Simulation summary

Formula & Space group & Functional & Remark & Result \\
\hline
RbAuI2Br2 & P21/c & r²SCAN+rVV10 & - & cell volume 428.3 Å³; number of atoms in the cell 12; volume per atom 35.69 Å³ \\
Hf$_{8}$FeCoZn$_{2}$ & I4/mmm, no. 139 & DFT-r2SCAN & - & cell volume (Z = 2) 446.4 Å³; volume per atom 18.60 Å³ \\
CuIn2 & C2/m & DFT-PBEsol & - & cell volume 119.1 Å³; number of formula units Z 2; volume per atom 19.86 Å³ \\
GeSe & Pmn2$_{1}$, no. 31 & DFT (LDA) & doubtful & cell volume (4 atoms) 85.46 Å³; volume per atom 21.37 Å³ \\